DFT results

Calculations on NaCu3Ru4O12 in Im-3 with r2SCAN meta-GGA yield a shear elastic modulus of 105 GPa, an elastic modulus of 273 GPa, a Poisson's ratio of 0.31, a ρ of 6.69 g/cc, a bulk modulus B of 237 GPa and a universal elastic anisotropy index of 0.41.
With r2SCAN+U, we obtain for copper chromate in P-1 a shear elastic modulus of 27 GPa and an elastic modulus of 61 GPa.
With r2SCAN meta-GGA, we obtain for TiAu3Al2 in P63/mmc a shear elastic modulus of 35.3 GPa, an elastic modulus of 97.0 GPa, a Poisson's ratio of 0.37, a ρ of 11.5 g/cc, a bulk modulus B of 120 GPa and a universal elastic anisotropy index of 0.30.
Calculations on SmMn4Co8 in I4/mmm with r2SCAN meta-GGA yield a shear elastic modulus of 62.4 GPa, an elastic modulus of 161 GPa, a Poisson's ratio of 0.29, a ρ of 8.11 g/cc, a bulk modulus B of 126 GPa and a universal elastic anisotropy index of 0.25.
With r2SCAN meta-GGA, we obtain for Ba5Ge4 in C2/m a shear elastic modulus of 17.3 GPa, an elastic modulus of 43.1 GPa, a Poisson's ratio of 0.24, a ρ of 5.17 g/cc, a bulk modulus B of 25.4 GPa and a universal elastic anisotropy index of 1.6.
With r2SCAN meta-GGA, we obtain for ordered ScSe0.8S0.2 in I4/m a shear elastic modulus of 48.4 GPa, an elastic modulus of 122 GPa, a Poisson's ratio of 0.26, a ρ of 4.78 g/cc, a bulk modulus B of 86.1 GPa and a universal elastic anisotropy index of 0.76.
Calculations on Ti5NbC5 in Cm with r2SCAN+rVV10 yield a shear elastic modulus of 173 GPa and an elastic modulus of 412 GPa.
Calculations on Y3PdPt2InSn2 in Amm2 with r2SCAN meta-GGA yield a shear elastic modulus of 47.8 GPa, an elastic modulus of 125 GPa, a Poisson's ratio of 0.31, a ρ of 9.53 g/cc, a bulk modulus B of 110 GPa and a universal elastic anisotropy index of 1.1.
Calculations on NbCr4C2N in R-3m with r2SCAN meta-GGA yield a shear elastic modulus of 114 GPa and an elastic modulus of 277 GPa.
With r2SCAN meta-GGA, we obtain for TiCoNiAl in F-43m a shear elastic modulus of 110 GPa, an elastic modulus of 274 GPa, a Poisson's ratio of 0.24, a ρ of 6.37 g/cc, a bulk modulus B of 175 GPa and a universal elastic anisotropy index of 0.40.
With r2SCAN meta-GGA, we obtain for Na2Ge2S5 in Cmcm a shear elastic modulus of 7.3 GPa, an elastic modulus of 19.5 GPa, a Poisson's ratio of 0.34, a ρ of 2.65 g/cc, a bulk modulus B of 20.1 GPa and a universal elastic anisotropy index of 1.7. In the lab, Na2Ge2S5 (orthorhombic) shows a density of 2.71 g/cm³ (calculated from lattice parameters, X-ray).
With r2SCAN+U, we obtain for CoPtSbO6 in P42nm a shear elastic modulus of 102 GPa, an elastic modulus of 266 GPa, a Poisson's ratio of 0.31, a ρ of 8.03 g/cc, a bulk modulus B of 227 GPa and a universal elastic anisotropy index of 2.1.
With r2SCAN+rVV10, we obtain for PbFCl-type lead fluoride iodide a shear elastic modulus of 14.6 GPa, an elastic modulus of 37.1 GPa, a Poisson's ratio of 0.27, a ρ of 7.43 g/cc, a bulk modulus B of 22.2 GPa and a universal elastic anisotropy index of 2.0.
Calculations on Bi3In3Se8 in R-3m with r2SCAN+rVV10 yield a shear elastic modulus of 9 GPa and an elastic modulus of 25 GPa.
Calculations on V2Fe in P-3m1 with r2SCAN meta-GGA yield a shear elastic modulus of 79.9 GPa, an elastic modulus of 195 GPa, a Poisson's ratio of 0.22, a ρ of 6.85 g/cc, a bulk modulus B of 116 GPa and a universal elastic anisotropy index of 0.06.
Calculations on MgAu4 in I4/m with r2SCAN meta-GGA yield a shear elastic modulus of 31.5 GPa, an elastic modulus of 87.6 GPa, a Poisson's ratio of 0.39, a ρ of 15.5 g/cc, a bulk modulus B of 132 GPa and a universal elastic anisotropy index of 0.52.
Calculations on HfZr2S6 in C2/m with r2SCAN+rVV10 yield a shear elastic modulus of 26.1 GPa, an elastic modulus of 63.7 GPa, a Poisson's ratio of 0.22, a ρ of 4.50 g/cc, a bulk modulus B of 29.2 GPa and a universal elastic anisotropy index of 5.4.
Calculations on CuCd2GaS4 in Cm with r2SCAN meta-GGA yield a shear elastic modulus of 23 GPa and an elastic modulus of 61 GPa.
With r2SCAN meta-GGA, we obtain for FeRh5Pt4 in P4/mmm a shear elastic modulus of 105 GPa, an elastic modulus of 277 GPa, a Poisson's ratio of 0.32, a ρ of 15.8 g/cc, a bulk modulus B of 261 GPa and a universal elastic anisotropy index of 0.34.
Calculations on MgHf2Ti2Hg4B4 in P-3m1 with DFT (PBEsol) yield a shear elastic modulus of 66 GPa and an elastic modulus of 168 GPa.
With r2SCAN meta-GGA, we obtain for Sc3S2 in R-3m (spin-restricted) a shear elastic modulus of 54.1 GPa and an elastic modulus of 135 GPa.
Calculations on Cd4BeTe5 in I-4m2 with r2SCAN+rVV10 yield a shear elastic modulus of 16 GPa and an elastic modulus of 43 GPa.
With r2SCAN+rVV10, we obtain for La2SbO in P4/nmm a shear elastic modulus of 36.9 GPa, an elastic modulus of 95.6 GPa, a Poisson's ratio of 0.30, a ρ of 6.72 g/cc, a bulk modulus B of 77.8 GPa and a universal elastic anisotropy index of 1.3.
Calculations on AuTl2Bi in Cmcm with r2SCAN+rVV10 yield a shear elastic modulus of 7 GPa and an elastic modulus of 19 GPa.
With r2SCAN meta-GGA, we obtain for AgMg2InTe4 in I-42m a shear elastic modulus of 14 GPa and an elastic modulus of 36 GPa.
Calculations on Y2ScAlS6 in R3 with r2SCAN meta-GGA yield a shear elastic modulus of 31.9 GPa, an elastic modulus of 84.3 GPa, a Poisson's ratio of 0.32, a ρ of 3.36 g/cc, a bulk modulus B of 77.1 GPa and a universal elastic anisotropy index of 0.20.
With r2SCAN+rVV10, we obtain for BaAu2InS4 in I222 a shear elastic modulus of 14.9 GPa, an elastic modulus of 40.2 GPa, a Poisson's ratio of 0.35, a ρ of 6.67 g/cc, a bulk modulus B of 42.6 GPa and a universal elastic anisotropy index of 1.4.
With r2SCAN+rVV10, we obtain for Th2CCl3 in C2/m a shear elastic modulus of 20.3 GPa, an elastic modulus of 51.7 GPa, a Poisson's ratio of 0.27, a ρ of 6.31 g/cc, a bulk modulus B of 33.4 GPa and a universal elastic anisotropy index of 1.4.
Calculations on Sc4Ir2Ag in R-3m with r2SCAN meta-GGA yield a shear elastic modulus of 41.1 GPa, an elastic modulus of 111 GPa, a Poisson's ratio of 0.35, a ρ of 8.24 g/cc, a bulk modulus B of 120 GPa and a universal elastic anisotropy index of 0.50.
Calculations on KCdAu3(CN)6 in P312 with r2SCAN meta-GGA yield a shear elastic modulus of 8.6 GPa, an elastic modulus of 23.3 GPa, a Poisson's ratio of 0.36, a ρ of 4.46 g/cc, a bulk modulus B of 14.7 GPa and a universal elastic anisotropy index of 11.
With r2SCAN+rVV10, we obtain for Mn6GePo4 in I4/mmm a shear elastic modulus of 17 GPa and an elastic modulus of 41 GPa.
With r2SCAN meta-GGA, we obtain for Y4ThN5 in I4/mmm a shear elastic modulus of 114 GPa and an elastic modulus of 280 GPa.